Calculated properties

Within r2SCAN meta-GGA, intermetallic Zr₄AgZn₃ (P4/mmm) is found to have a states at the Fermi level of 0.98 per eV per atom.
Within r2SCAN + SOC, hole-type charge carriers in calcium zirconium oxide (Ca₂Zr₇O₁₆) (R3̄) is found to have a Seebeck coefficient at 900 K (doping 1e+18 per cm³) of 765 μV/K, a Seebeck coefficient at 900 K (doping 1e+19 per cm³) of 567 μV/K, a Seebeck coefficient at 900 K (doping 1e+20 per cm³) of 369 μV/K and a Seebeck coefficient at 900 K (doping 1e+21 per cm³) of 176 μV/K.
Within r2SCAN meta-GGA, intermetallic Cu₅Zn₇ (C2/m) is found to have a resistivity times mean free path along worst axis of 9.79 ×10⁻¹⁶ Ω m².
Within r2SCAN meta-GGA, CaMgSi₂P₄ (I4̄) is found to have a calculated least direct gap of 1.67 eV.
Within HSE06 hybrid DFT, iron scandium tin oxide (Fe₂ScSnO₆) (P1) is found to have a calculated band gap of 1.73 eV.
Within DFT (PBEsol), InGa3P2As2 (P3m1) is found to have a volume of 22.6 Å³/atom.
chromium indium gallium oxide (Cr₂InGaO₈) (Imm2) (on the lattice of Mo2InGaO8) was studied in DFT (PBEsol), where its lowest optical phonon at the zone centre (negative if imaginary) equals -326.3 cm⁻¹.
Within rVV10, NiAl2S4 (C2/m) is found to have a bulk modulus of 46 GPa.
Within r2SCAN meta-GGA, Ni2PdCu2 (I4/mmm) is found to have a shear modulus of 65 GPa and a Young's modulus of 174 GPa.
Within evGW@r2SCAN, In₄Al₃P₆Sb (Cm) is found to have a calculated smallest direct gap of 2.066 eV.
Within r2SCAN+rVV10 with HSE06 band edges, In₃AsSe₆ (P1̄) is found to have a n type limit below conduction band of 0.23 eV.
Within Boltzmann equation in r2SCAN+rVV10, NbBr2Cl2 (Immm) is found to have a share of the lattice thermal conductivity that is tunnelling between modes at 300 K by the Boltzmann equation in r2SCAN of 5.85 %, a ratio of the best direction's lattice thermal conductivity to the worst's at 300 K by the Boltzmann equation in r2SCAN of 8.87, a lattice thermal conductivity in its worst direction at 300 K by the Boltzmann equation in r2SCAN of 0.53 W/(m K), a mean width of the phonons, as a share of their frequency, at 300 K by the Boltzmann equation in r2SCAN of 2.24 % and a mean lattice thermal conductivity in r2SCAN with dispersion forces at 300 K of 1.98 W/(m K).
Within r2SCAN+rVV10, TaVSbTe6 (P1) (remark: the magnetic order is undecided) is found to have a net moment of 0.11 μB/atom.
lithium bismuth neptunium selenide (Li₃Bi₂NpSe₆) (C2/m) was studied in r2SCAN meta-GGA, where its sizes of spin moments (with spin-orbit coupling, Np) equals 3.58 μB.
Within DFT (PBEsol), MoCo4Pt (F-43m) (+1% biaxial strain in the (001) plane) is found to have an energy relative to the unstrained cell of 3.165 meV/atom and a mean in-plane stress, positive in tension of 4.290 GPa.
intermetallic Mg₃Rh₂Pt (P3̄m1) was studied in r2SCAN meta-GGA, where its absorption of a small sphere in water (400 to 700 nm) equals 23 μm²/μm³ and its absorption of a small sphere in water (700 to 1350 nm) equals 5.7 μm²/μm³.
CaPdBN (P4/nmm) was studied in r2SCAN meta-GGA, where its quadrupole coupling size (B) equals 2.73 MHz, its highest NQR line (B) equals 1.36 MHz, its field gradient Vzz (N) equals -3.86 ×10²¹ V/m², its field gradient's asymmetry (N) equals 0.00, its quadrupole coupling size (N) equals 1.91 MHz and its highest NQR line (N) equals 1.43 MHz.
Electron carriers in silver(I) sulfate (I4̄2m) was studied in r2SCAN + SOC, where its Seebeck coefficient at 300 K (doping 1e+18 per cm³) equals -404 μV/K, its Seebeck coefficient at 300 K (doping 1e+19 per cm³) equals -214 μV/K and its Seebeck coefficient at 300 K (doping 1e+20 per cm³) equals -69 μV/K.
Within r2SCAN meta-GGA, the (102) surface of chalcopyrite CuGaS2 (I-42d) is found to have a surface energy of 0.61 J/m2.
Within r2SCAN+rVV10 with HSE06 band edges, perovskite CaSnO₃(010) with a fcc Pt(110) overlayer, coincidence cell 4 (remark: this method failed a lab check: a barrier's change between two metals on one substrate) is found to have an electron barrier of 1.67 eV and a hole barrier of 2.54 eV.
Within HSE06 + SOC, hole-type charge carriers in KC₆O₃NH₂Cl₂ (P1̄) is found to have a highest power factor over relaxation time (300 K) of 7.5 ×10¹⁰ W/(m K² s), a highest power factor over relaxation time (600 K) of 12 ×10¹⁰ W/(m K² s) and a highest power factor over relaxation time (900 K) of 14 ×10¹⁰ W/(m K² s).
Within r2SCANh, magnesium aluminum oxide spinel (Fd3̄m) (-1.5% biaxial strain in the (110) plane, other dimensions held) is found to have a calculated smallest direct gap of 7.354 eV.
RuRhGaGe (F-43m) was studied in r2SCAN meta-GGA, where its shear modulus equals 69.8 GPa, its Young's modulus equals 189 GPa, its Poisson ratio equals 0.36, its density equals 10.5 g/cm³, its hydrostatic bulk modulus equals 218 GPa and its universal anisotropy index equals 0.70.
Within DFT (PBEsol), SrLa2S2F4 (I4/mmm) is found to have a lowest optical phonon at the zone centre (negative if imaginary) of 72.32 cm⁻¹, a mean electronic relative permittivity of 4.592 and a long-wavelength refractive index (mean over directions) of 2.143.